LiCaAlN2 (space group P21/c) / r2SCAN+rVV10 / magnetic moment per formula unit: 0.00 μB
orthorhombic barium zirconium selenide (space group No. 62) / r2SCAN+rVV10 / magnetic moment per formula unit: 0.00 μB
orthorhombic Ti₂CrSi₆ (space group No. 21) / r2SCAN meta-GGA / magnetic moment per formula unit: 0.00 μB
beta-gallium oxide hydroxide (space group No. 31) / r2SCAN+U / magnetic moment per formula unit: 0.00 μB
orthorhombic W₃SiP₂ (space group No. 38) / r2SCAN meta-GGA / magnetic moment per formula unit: 0.00 μB
orthorhombic Ni₂Pt (space group No. 71) / GGA-PBEsol / magnetic moment per formula unit: 1.67 μB
triclinic Cu₂NiTcO₄ (space group No. 2) / r2SCAN+U / magnetic moment per formula unit: 0.00 μB
monoclinic LiCuAl₂S₄ (space group No. 7) / r2SCANh / magnetic moment per formula unit: 0.00 μB
HoOBr (space group P4/nmm) / r2SCAN+rVV10 (remark: 4f moments left out) / magnetic moment per formula unit: 0.00 μB
spinel trinickel tetrasulfide / revTPSS / magnetic moment per formula unit: 0.00 μB
orthorhombic NbVIr₂O₈ (space group No. 71) / r2SCAN meta-GGA (remark: another spin order may be lower) / magnetic moment per formula unit: 0.63 μB
monoclinic Ni₅Si (space group No. 12) / r2SCAN meta-GGA / magnetic moment per formula unit: 1.72 μB
Sr2SeS (space group R-3m) / r2SCAN+rVV10 / magnetic moment per formula unit: 0.00 μB
hexagonal ThNiIn (space group No. 189) / r2SCAN+rVV10 / magnetic moment per formula unit: 0.00 μB
MgMnNi4Al2 (space group I4/mmm) / r2SCAN meta-GGA / magnetic moment per formula unit: 5.24 μB
monoclinic Mo₉O₂₃F₈ (space group No. 8) / r2SCAN+U+rVV10 / magnetic moment per formula unit: 0.00 μB
monoclinic HoIn₁₅Sb₁₆ (space group No. 8) / r2SCAN+rVV10 (remark: 4f moments left out) / magnetic moment per formula unit: 0.00 μB
monoclinic InAlTe₃ (space group No. 9) / r2SCAN+rVV10 / magnetic moment per formula unit: 0.00 μB
monoclinic sodium orthotantalate (space group No. 13) / r2SCAN meta-GGA / magnetic moment per formula unit: 0.00 μB
Sr2ZnO2Br2 (space group I4/mmm) / r2SCAN+rVV10 / magnetic moment per formula unit: 0.00 μB
hexagonal Ni₂BiTe (space group No. 187) / r2SCAN+rVV10 / magnetic moment per formula unit: 0.00 μB
orthorhombic RhNi₃Ag₂ (space group No. 38) / GGA-PBEsol (remark: another spin order may be lower) / magnetic moment per formula unit: 2.32 μB
tetragonal FePd₂Ni₅ (space group No. 139) / r2SCAN meta-GGA / magnetic moment per formula unit: 7.14 μB
trigonal TiPd₃Cu₂ (space group No. 164) / r2SCAN meta-GGA / magnetic moment per formula unit: 0.00 μB
L10 NiFe (space group P4/mmm) / RPBE / magnetic moment per formula unit: 3.22 μB
cubic Au₇Zn (space group No. 225) / r2SCAN+rVV10 / magnetic moment per formula unit: 0.00 μB
tetragonal RuIn₃ (space group No. 136) / r2SCAN+rVV10 / magnetic moment per formula unit: 0.00 μB
orthorhombic W₃TeSe₅ (space group No. 36) / r2SCAN+rVV10 / magnetic moment per formula unit: 0.00 μB
CsMnIn2Cl5 (space group I4/mcm) / r2SCAN+U+rVV10 / magnetic moment per formula unit: 0.00 μB
tetragonal FeMoO₄Cl (space group No. 129) / sX-LDA / magnetic moment per formula unit: 0.00 μB
CsZrSCl7 (space group P1) / r2SCAN+rVV10 / magnetic moment per formula unit: 0.00 μB
monoclinic Ta₄BeSi₃As₄ (space group No. 6) / r2SCAN meta-GGA / magnetic moment per formula unit: 0.00 μB